{"compound": "Na3ScIn2S6", "space_group": "C2/m", "method": "r2SCAN meta-GGA", "cell volume [Å³]": 498.0, "number of atoms in the cell": 24, "volume per atom [Å³]": 20.75}
{"compound": "Sc4YN5", "space_group": "I4/m", "method": "r2SCAN meta-GGA", "unit cell volume [Å³]": 242.8, "number of atoms in the cell": 20}
{"compound": "CrNa2O3", "space_group": "C2/m", "method": "r²SCAN+U", "cell volume [Å³]": 251.3, "number of formula units Z": 4, "volume per atom [Å³]": 10.47}
{"compound": "GaMnLu", "space_group": "Amm2", "method": "r2SCAN meta-GGA", "volume of the conventional unit cell (30 atoms) [Å³]": 580.5}
{"compound": "Pt2Mo-type Ni2V", "space_group": "Immm", "method": "DFT-LDA", "unit cell volume (Z = 2) [Å³]": 63.92}
{"compound": "NaAgSe", "space_group": "I4/mmm", "method": "LAK", "remark": "doubtful: the cell isn't fully relaxed", "conventional cell volume [Å³]": 775.0, "number of atoms in the cell": 24}
{"compound": "LiEu2Hg", "space_group": "P4/mmm", "method": "r²SCAN+rVV10", "unit cell volume [Å³]": 118.6, "number of formula units Z": 1}
{"compound": "TiVTe4", "space_group": "P2/m", "method": "r²SCAN+D4", "cell volume V [Å³]": 161.2, "number of formula units Z": 1}
{"compound": "Ba3FeNb2O9", "space_group": "P-3m1", "method": "r2SCAN meta-GGA", "cell volume V (Z = 3) [Å³]": 617.0, "volume per atom [Å³]": 13.71}
{"compound": "HfSnO4", "space_group": "P21/c", "method": "DFT (PBE)", "unit cell volume [Å³]": 151.9, "number of atoms in the cell": 12}
{"compound": "InCs3H6", "space_group": "C2/m", "method": "r2SCAN meta-GGA", "unit cell volume [Å³]": 437.8, "number of formula units Z": 2}
{"compound": "Sn2ZrS5Se", "space_group": "P3m1", "method": "rVV10", "unit cell volume (Z = 1) [Å³]": 216.0}
{"compound": "USrO4", "space_group": "R-3m", "method": "HSE06 hybrid DFT", "cell volume (hexagonal axes, Z = 3) [Å³]": 243.5}
{"compound": "omega-phase Ti", "method": "DFT (PBEsol)", "unit-cell volume (3 atoms) [Å³]": 49.17, "volume per atom [Å³]": 16.39}
{"compound": "SnWO5", "space_group": "Pm", "method": "DFT (PBEsol)", "cell volume (Z = 1) [Å³]": 95.52}
{"compound": "HfCs2O3", "space_group": "P21/c", "method": "r2SCAN meta-GGA", "cell volume V [Å³]": 1854, "number of atoms in the cell": 72, "volume per atom [Å³]": 25.75}